Simulation summary

- rhombohedral Ca3Fe2(SeO3)6 in R-3c: r2SCAN+U average Ca Bader charge 1.68 e, average Fe Bader charge 1.99 e, average Se Bader charge 2.05 e, average O Bader charge -1.18 e
- orthorhombic Cu2PdTe4 in Imma: r²SCAN average Cu Bader charge 0.22 e, average Pd Bader charge -0.11 e, average Te Bader charge -0.08 e
- monoclinic Ta2Nb2C3 in C2/m: r²SCAN average Ta Bader charge 1.36 e, average Nb Bader charge 1.55 e, average C Bader charge -1.94 e
- In5Br4Cl in R-3m: r2SCAN+rVV10 average In Bader charge 0.73 e, average Br Bader charge -0.72 e, average Cl Bader charge -0.78 e
- orthorhombic CaZrO3 in Pnma: r²SCAN average Ca Bader charge 1.57 e, average Zr Bader charge 2.61 e, average O Bader charge -1.39 e
- Sr2YPd4Ga3 in P-4m2: r²SCAN average Sr Bader charge 1.39 e, average Y Bader charge 1.58 e, average Pd Bader charge -1.06 e, average Ga Bader charge -0.05 e
- monoclinic BaAu11Zn in C2/m: r²SCAN average Ba Bader charge 1.41 e, average Au Bader charge -0.19 e, average Zn Bader charge 0.65 e
- CaInIrO6 in P-31c: r²SCAN average Ca Bader charge 1.66 e, average In Bader charge 1.98 e, average Ir Bader charge 2.44 e, average O Bader charge -1.01 e
- orthorhombic Ca4InN in Cmcm: r2SCAN+rVV10 average Ca Bader charge 1.27 e, average In Bader charge -2.96 e, average N Bader charge -2.10 e
- monoclinic C12H18N6O in C2/c: r2SCAN+rVV10 average C Bader charge 0.55 e, average H Bader charge 0.13 e, average O Bader charge -1.27 e, average N Bader charge -1.28 e
- tetragonal CaNiIrSi2 in I-4m2: r²SCAN average Ca Bader charge 1.39 e, average Ni Bader charge -0.27 e, average Ir Bader charge -1.99 e, average Si Bader charge 0.43 e
- monoclinic Ba2Ag2CuZnF14 in C2/c: r2SCAN+U average Ag Bader charge 1.56 e, average Ba Bader charge 1.76 e, average Cu Bader charge 1.46 e, average Zn Bader charge 1.54 e, average F Bader charge -0.69 e
- monoclinic C7H3ClN4 in P2_1/c: r2SCAN+rVV10 average C Bader charge 0.65 e, average H Bader charge 0.27 e, average N Bader charge -1.30 e, average Cl Bader charge -0.19 e
- Pr2CuO4 in Cmce: r2SCAN+U average Pr Bader charge 2.17 e, average Cu Bader charge 1.15 e, average O Bader charge -1.37 e
- Sr2PdSb in P21/m: r2SCAN+rVV10 average Sr Bader charge 1.34 e, average Pd Bader charge -1.29 e, average Sb Bader charge -1.38 e
- orthorhombic Li3AlGeO5 in Pna2_1: r²SCAN average Li Bader charge 0.90 e, average Al Bader charge 2.56 e, average Ge Bader charge 2.43 e, average O Bader charge -1.54 e
- monoclinic Ca4Cu in C2/m: r²SCAN average Ca Bader charge 0.75 e, average Cu Bader charge -2.66 e
- orthorhombic NiScGaO4 in Imma: r2SCAN+U average Ni Bader charge 1.31 e, average Sc Bader charge 2.09 e, average Ga Bader charge 1.94 e, average O Bader charge -1.33 e
- trigonal SrYAu2Ge2 in P-3m1: r²SCAN average Sr Bader charge 1.45 e, average Y Bader charge 1.84 e, average Au Bader charge -1.12 e, average Ge Bader charge -0.52 e
- monoclinic Cu2In2SeS3 in C2: r²SCAN average Cu Bader charge 0.50 e, average In Bader charge 1.25 e, average Se Bader charge -0.77 e, average S Bader charge -0.91 e
- Zr3RuCu in Cmcm: r²SCAN average Zr Bader charge 1.04 e, average Ru Bader charge -1.98 e, average Cu Bader charge -0.97 e
- triclinic C17H15ClN2O5 in P-1: r2SCAN+rVV10 average C Bader charge 0.27 e, average H Bader charge 0.07 e, average O Bader charge -0.90 e, average N Bader charge -0.43 e, average Cl Bader charge -0.27 e
- Chevrel-phase PuMo6Se8 in R-3: r²SCAN average Pu Bader charge 1.75 e, average Mo Bader charge 0.82 e, average Se Bader charge -0.83 e
- rhombohedral Li3LaPo3 in R-3: r2SCAN+rVV10 average Li Bader charge 0.88 e, average La Bader charge 1.68 e, average Po Bader charge -1.44 e